Computed values

Q: What does r²SCAN give for InCa<sub>2</sub>N (Cmcm) (remark: without LO-TO splitting)?
A: The top zone-centre optical mode is 484 cm⁻¹.

Task: estimate the r2SCAN+rVV10 result for La4RuSe3 (P2/c).
Answer: formation energy per atom -1.74 eV per atom

Task: estimate the MS-PBEl result for Sc<sub>3</sub>Se<sub>2</sub> (Pnma).
Answer: electronic DOS in a window of about ±0.4 eV centered on the Fermi energy 0.572 states/eV per atom

Q: What does r2SCAN+rVV10 give for CdK<sub>2</sub>Br<sub>4</sub> (P2<sub>1</sub>)?
A: The mean Bader atomic volume of potassium is 21.9 Å^3, the mean Bader atomic volume of cadmium is 20.5 Å^3 and the mean Bader atomic volume of bromine is 43.2 Å^3.

Q: What does r2SCAN+rVV10 give for Al<sub>4</sub>Hg<sub>2</sub>GeSiAs<sub>8</sub> (Pm)?
A: The formation energy per atom is -0.30 eV per atom.

Task: estimate the HSE result for NbEuNaKO<sub>5</sub> (P4/nmm).
Answer: magnetic moment 0.67 Bohr magnetons per atom

Q: What does r²SCAN give for Ta<sub>7</sub>Zn<sub>4</sub>Mg<sub>8</sub>LiN<sub>20</sub> (P1)?
A: The formation energy per atom is -1.06 eV per atom.

Task: estimate the r²SCAN result for LaCoSi3 (I4mm) (remark: metallic, and in good metals electrons carry most of the heat).
Answer: electronic contribution to the thermal conductivity at 300 K (Wiedemann–Franz law) 26 W m⁻¹ K⁻¹, Pugh's ductility index (B/G) 1.59, longitudinal wave speed c<sub>L</sub> 6.28 km s⁻¹, transverse acoustic velocity 3.67 km s⁻¹, Debye-averaged speed of sound 4.07 km s⁻¹, θ<sub>Debye</sub> 474 K and minimum lattice thermal conductivity κ<sub>min</sub> 1.2 W m⁻¹ K⁻¹